Calculated properties

Cu2BeSiTe4 (I-42m), electrons
functional: r²SCAN + SOC
remark: The undoped crystal's own electrons and holes change the coefficient by 10 μV/K or more up to 10¹⁸ per cm³ at 300 K, up to 10¹⁹ at 600 K and up to 10²⁰ at 900 K, and the second set's often at heavier doping and lower temperature too. Those values hang on the gap, and on giving electrons and holes the same relaxation time. r2SCAN usually makes a gap too narrow. HSE06 gives these bands a gap of 0.64 eV
Seebeck coefficient at 300 K and a carrier concentration of 1e+18 cm⁻³: -350 uV/K
Seebeck coefficient at 300 K and a carrier concentration of 1e+19 cm⁻³: -203 uV/K
Seebeck coefficient at 300 K and a carrier concentration of 1e+20 cm⁻³: -69 uV/K
Seebeck coefficient at 300 K and a carrier concentration of 1e+21 cm⁻³: -49 uV/K